When NaCaCdInBr6 in R3 is calculated with DFT (LDA), the E_f is -1.73 eV atom⁻¹.

When CrFePd3Pt3 in Amm2 is calculated with MS-PBEl (remark: doubtful: it includes the strain energy of another functional's geometry), the E_f is -0.24 eV atom⁻¹.

When As4HgIn4Se in R3m is calculated with DFT-PBEsol, the E_f is -0.20 eV atom⁻¹.

We ran DFT-r2SCAN on Ca2ZnGa4Al3 in P-4m2 and found that its E_f is -0.38 eV atom⁻¹.

We ran r2SCAN+rVV10 on orthorhombic barium titanate and found that its E_f is -3.49 eV atom⁻¹. As measured, BaTiO3 (P4mm) has a formation enthalpy of -1659.8 kJ/mol (298 K).

We ran MACE-MPA-0+D3(BJ) (machine-learned potential) on Al2Mg2S3Te2 in P-3m1 and found that its E_f is -1.05 eV atom⁻¹.

We ran DFT-r2SCAN on Fr2AgCmF6 in Fm-3m and found that its E_f is -3.06 eV atom⁻¹.

When Gd5La3O12 in I2_12_12_1 is calculated with DFT-r2SCAN, the E_f is -3.69 eV atom⁻¹.

We ran DFT-PBEsol on AgNbSe3 in Cmcm and found that its E_f is -0.57 eV atom⁻¹.

When MgCd2SnSe4 in Imm2 is calculated with DFT (LDA) (remark: doubtful: it includes the strain energy of another functional's geometry), the E_f is -0.30 eV atom⁻¹.

We ran HSE06+D3 on Li2HfCl6 in R-3 and found that its E_f is -2.10 eV atom⁻¹.

When F6PtTl in C2/m is calculated with vdW-DF3-opt1 (remark: doubtful: it includes the strain energy of another functional's geometry), the E_f is -1.58 eV atom⁻¹.

We ran DFT-r2SCAN on Al2Au3Zr in P6_3/mmc and found that its E_f is -0.52 eV atom⁻¹.

When Zr5Al2B3 in R-3m is calculated with r2SCAN+D3(BJ)-ATM, the E_f is -0.41 eV atom⁻¹.

When a random alloy of HfS0.481Te1.519 in P-3m1 is calculated with r2SCAN+rVV10, the E_f is -1.16 eV atom⁻¹.

We ran BEEF-vdW on CrB-type niobium monoboride in Cmcm and found that its E_f is -0.81 eV atom⁻¹.

We ran DFT (LDA) on CdHgO2 in I-42d (remark: doubtful: it includes the strain energy of another functional's geometry) and found that its E_f is -0.80 eV atom⁻¹.

We ran DFT-HSE06 on Al6CoCu3 in P3m1 (remark: doubtful: it includes the strain energy of another functional's geometry) and found that its E_f is -0.27 eV atom⁻¹.

When Au8Cu2Mn in C2/m is calculated with DFT-HSE06 (remark: doubtful: it includes the strain energy of another functional's geometry), the E_f is -0.12 eV atom⁻¹.

When Dy2Ni12As7 in P-6 is calculated with DFT-r2SCAN, the E_f is -0.56 eV atom⁻¹.

When chalcopyrite CdGeAs2 in I-42d is calculated with optB86b-vdW (remark: doubtful: it includes the strain energy of another functional's geometry), the E_f is -0.04 eV atom⁻¹. In the lab, it shows a formation enthalpy of -64.8 kJ/mol, or -0.168 eV/atom.

We ran DFT-r2SCAN on Mg2Ir2AgZn5 in P4/mbm and found that its E_f is -0.23 eV atom⁻¹.

We ran DFT-HSE06 on Au5Zn4Al in P4/mmm (remark: doubtful: it includes the strain energy of another functional's geometry) and found that its E_f is -0.26 eV atom⁻¹.

We ran r2SCAN+rVV10 on CsI6In3Tl2 in C2/m and found that its E_f is -0.76 eV atom⁻¹.